PBEsol gives monoclinic Ca2RuIrO6 [No. 12] a net moment per formula unit of 0.46 μB.
r²SCAN predicts that rhombohedral SrCaHf2O6 [No. 146] has a net moment per formula unit of 0.00 μB.
PBEsol predicts that tetragonal Sr2RuNbO6 [No. 123] has a net moment per formula unit of 0.68 μB.
PBEsol predicts that orthorhombic Mn3Co2Ni7 [No. 47] (remark: another spin order may be lower) has a net moment per formula unit of 13.56 μB.
r²SCAN gives orthorhombic SrPdAl4 [No. 51] a net moment per formula unit of 0.00 μB.
B1WC gives triclinic V2AgO6 [No. 2] (remark: other calculations of this phase find no net moment) a net moment per formula unit of 1.00 μB.
r2SCAN+rVV10 predicts that monoclinic NaZrBr4 [No. 10] has a net moment per formula unit of 0.00 μB.
PBEsol gives tetragonal Gd3Co2Zn [No. 123] (remark: doubtful; another spin order may be lower) a net moment per formula unit of 20.52 μB.
r2SCAN+rVV10 predicts that orthorhombic BaGa2Br5Cl [No. 19] has a net moment per formula unit of 0.00 μB.
HSEsol predicts that Mg2ZnO3 [Pnma] has a net moment per formula unit of 0.00 μB.
LDA gives perovskite CdVO3 [Pnma] a net moment per formula unit of 0.00 μB.
r2SCAN+rVV10 predicts that tetragonal Ca8P5Se [No. 82] has a net moment per formula unit of 0.00 μB.